Calculated properties

compound; symmetry; method; result
As2O5; I213, cubic; r2SCAN+U; "unit cell volume 602.8 Å³; number of atoms in the cell 28; volume per atom 21.53 Å³"
WSiO4; I-4m2, tetragonal; r2SCAN; unit cell volume (12 atoms) 128.6 Å³
In2Al2SbAs3; Cm; HSE06; "unit cell volume (16 atoms) 432.5 Å³; volume per atom 27.03 Å³"
LuAP (LuAlO3); -; HSE06; "unit cell volume 198.6 Å³; number of formula units Z 4"
TiAlN2; I41/amd, tetragonal; r2SCAN+rVV10; "cell volume (Z = 4) 142.9 Å³; volume per atom 8.933 Å³"
Sc5Ag3; P4/mmm; r2SCAN; "volume of the unit cell 169.6 Å³; number of formula units Z 1; volume per atom 21.20 Å³"
GdAuIn; P-62m; r2SCAN; "unit cell volume 209.5 Å³; number of atoms in the cell 9"
MoPt3; I4/mmm, tetragonal; EAM (force field); "unit-cell volume 122.8 Å³; number of atoms in the cell 8; volume per atom 15.35 Å³"
ZrRe2B3; Cmcm, orthorhombic; r2SCAN; volume of the conventional unit cell (24 atoms) 262.8 Å³
CsB3O5; Cc, monoclinic; r2SCAN; volume of the unit cell (36 atoms) 487.1 Å³
LiBaAgSiTe4; I-4, tetragonal; r2SCAN; "cell volume V (16 atoms) 514.1 Å³; volume per atom 32.13 Å³"
Rb3TeF; Pm-3m, cubic; LDA; "volume of the conventional unit cell 153.4 Å³; number of formula units Z 1"
BeGePAs; I212121, orthorhombic; HSE03; conventional cell volume (Z = 4) 297.1 Å³
CaGeF6; Fm-3m, cubic; PBEsol; "unit-cell volume 529.1 Å³; number of formula units Z 4"
Ba2PdGe; R3m; r2SCAN+rVV10; unit cell volume (hexagonal axes, 12 atoms) 462.3 Å³
SrBi4O6Br2; I4/mmm, tetragonal; BEEF-vdW; "unit cell volume 557.3 Å³; number of formula units Z 2"
B4P2AsSb; Pmm2, orthorhombic; PET-MAD-S 1.6 (machine-learned potential); "unit cell volume (8 atoms) 108.7 Å³; volume per atom 13.58 Å³"
PdPt2NiGe2; P3m1, trigonal; PBEsol; "volume of the conventional unit cell 88.12 Å³; number of formula units Z 1"
Tl3La2NpSe6; C2/m, monoclinic; r2SCAN+rVV10; "volume of the conventional unit cell (24 atoms) 747.4 Å³; volume per atom 31.14 Å³"
PtAg8Au2; Immm; r2SCAN; "cell volume V 393.1 Å³; number of atoms in the cell 22"
Al3As2Sb; Imm2, orthorhombic; PET-OMat-S (machine-learned potential); "unit cell volume 307.4 Å³; number of formula units Z 2"
chalcopyrite ZnSiAs2; I-42d, tetragonal; PBE+D3; "volume of the unit cell (16 atoms) 341.3 Å³; volume per atom 21.33 Å³"
ZrSnSe4; Cmmm, orthorhombic; PBEsol; "conventional cell volume 318.7 Å³; number of atoms in the cell 12"
face-centered cubic Pt; -; WC; "unit cell volume 60.36 Å³; number of atoms in the cell 4"
BiPoCl; P3m1, trigonal; r2SCAN+rVV10; unit cell volume (3 atoms) 100.7 Å³
Sr2UCu2S5; C2/m, monoclinic; MACE-MPA-0 (machine-learned potential); conventional cell volume (20 atoms) 438.0 Å³
AsSe2S3F; P1, triclinic; LDA; cell volume V (Z = 1) 145.7 Å³
Be2SnSiN4; Ama2, orthorhombic; AM05; "unit-cell volume 309.5 Å³; number of formula units Z 4"
SbAsSeS2; P21, monoclinic; r2SCAN+D4; "unit cell volume 520.0 Å³; number of atoms in the cell 20"
In2SeS; P-3m1, trigonal; LDA; "unit cell volume 216.4 Å³; number of formula units Z 2; volume per atom 27.05 Å³"
ZrPtNi4; F-43m, cubic; HSE06; volume of the conventional unit cell (24 atoms) 303.0 Å³
HfNbCSb; P63mc; PBEsol; cell volume V (Z = 2) 129.7 Å³